Calculated properties

We ran r2SCAN meta-GGA on orthorhombic SrScO(BO3) (space group Pnma, no. 62) and found that its elastic shear modulus is 46.0 GPa, its E-modulus is 123 GPa, its Poisson's coefficient ν is 0.33, its density is 3.93 g cm⁻³, its bulk modulus −V(∂P/∂V) is 118 GPa and its A^U is 2.0.
When monoclinic YS2 (space group P2_1/c, no. 14) (at 300 K) is calculated with r2SCAN meta-GGA, the median MFP of heat-carrying phonons is 13 nm, the median heat-carrier speed is 2.8 km s⁻¹ and the median lifetime of heat-carrying phonons is 4.5 ps.
When tetragonal Zr4PdZn (space group I422, no. 97) is calculated with r2SCAN meta-GGA, the width of the hyperbolic frequency range is 0.00 eV and the average interband ε₂ between 800 and 2500 nm is 59.
When tetragonal Ti2VIn (space group P4/mmm, no. 123) is calculated with r²SCAN+SOC, the orbital moment per Ti atom (M ∥ c) is -0.005 Bohr magnetons, the orbital moment per V atom (M ∥ c) is -0.016 Bohr magnetons and the vanadium orbital moment m_orb for S ∥ a is -0.019 Bohr magnetons.